r2SCAN+rVV10 predicts that P63/mmc Mg(10-11) on Pca21 ZrO2(110), fit 3 (remark: this method failed a lab check: work of separation) has a work per unit area to separate the interface into two free surfaces of 1.31 J m-2.

r2SCAN+rVV10 gives C10H10Cl2N2OS [P-1, no. 2] an energy above the convex hull of 269 meV/atom, a cohesive energy of 4.74 eV atom⁻¹ and a density of 1.63 g cm⁻³.

r2SCAN+U gives K2Fe2O(AsO4)2 [Pnma, no. 62] an energy above the convex hull of 0.0 meV/atom and a density of 3.64 g cm⁻³.

r2SCAN+rVV10 predicts that SrYCuTeSe2 [Cmcm, no. 63] has a Vzz at the Sr nucleus of -3.05 ×10²¹ V/m², a strontium electric field gradient (EFG) asymmetry parameter of 0.42, a Sr quadrupolar coupling magnitude of 22.5 MHz, a highest zero-field quadrupole resonance frequency of the Sr nuclei of 3.70 MHz, a Vzz at the Y nucleus of 1.84 ×10²¹ V/m² and an yttrium electric field gradient (EFG) asymmetry parameter of 0.68.

r²SCAN gives Ti2TaSi2 [P4/mbm] a Ta quadrupolar coupling magnitude of 20.4 MHz, a highest zero-field quadrupole resonance frequency of the Ta nuclei of 4.38 MHz, a Vzz at the Si nucleus of -2.15 ×10²¹ V/m² and a silicon electric field gradient (EFG) asymmetry parameter of 0.15.

r²SCAN predicts that Sc2CO [R-3m, no. 166] has a CIE L* of 65, an a* value of -3, a CIELAB b* (+ yellow, − blue) of 1 and a chroma C* of 3.

r2SCAN+U predicts that ZnGaCrO4 [Imma] has a Vzz at the Zn nucleus of -0.31 ×10²¹ V/m², a zinc electric field gradient (EFG) asymmetry parameter of 0.71, a Zn quadrupolar coupling magnitude of 0.924 MHz, a highest zero-field quadrupole resonance frequency of the Zn nuclei of 0.256 MHz, a Vzz at the Ga nucleus of -1.86 ×10²¹ V/m² and a gallium electric field gradient (EFG) asymmetry parameter of 0.16.

r²SCAN gives Ca5MgWO6F6 [P1, no. 1] a density of 4.11 g cm⁻³, an E_hull (compound itself excluded from the hull) of 77 meV/atom and a cohesive energy of 5.75 eV atom⁻¹.

DD-r2SCANH gives CsRbThPbS4 [P2/m, no. 10] a computed energy band gap of 3.24 eV.

GGA-PBEsol predicts that ReB2-type ruthenium diboride (-1% [0001] uniaxial strain) (remark: without LO-TO splitting) has a highest-frequency Γ mode without LO–TO splitting of 716 1/cm.

r²SCAN gives BaLaZn4 [Imm2, no. 44] an unscreened plasma energy of the conduction electrons of 3.16 eV, a smallest eigenvalue of the unscreened plasma frequency tensor of 2.75 eV, a lowest plasmon energy ħω_pl of 11.08 eV, a quasi-static Q_LSPR (−ε1/ε2) at 633 nm of 0.31, a solar-weighted absorptance of an optically thick sample of 36 % and a luminous transmittance T_lum for a 10 nm thin film of 27 %.

GGA-PBEsol gives TaIrAuNi [I-4m2, no. 119] a softest optical mode frequency at q = 0 (negative if unstable) of 105.4 1/cm.